Computed values

formula	space group	theory	remark	compression modulus [GPa]
C2H8Li2N8O8	C2/c	r2SCAN+rVV10	-	36
Ca2Sn3	Immm, orthorhombic	MACE-MPA-0 (machine-learned potential)	-	36
Nb4SiSb2	I4/mcm	r2SCAN meta-GGA	-	131
SnPtS2Se2	C2/m, monoclinic	HSE06+D3(BJ)	-	47
Hf3Cu	P4/mmm, tetragonal	HSE06 hybrid DFT	-	113
CuCoMn4S8	F-43m, cubic	r2SCAN meta-GGA	-	80
C24H20N4	I-42m, tetragonal	r2SCAN+rVV10	-	14
In2ScAlO6	R-3	PET-OMat-S (machine-learned potential)	-	144
C9H11Cu2N15	P-1, triclinic	r2SCAN+rVV10	-	20
Zn3GaO3N	P3m1, trigonal	r2SCAN meta-GGA	-	162
ZrNbSn	I4/mmm, tetragonal	r2SCAN meta-GGA	-	131
Y2ScIrIn3Sn2	Amm2	SevenNet-0 (machine-learned potential)	doubtful: it relaxed to a cell whose proportions differ from the given one's by over 8%	59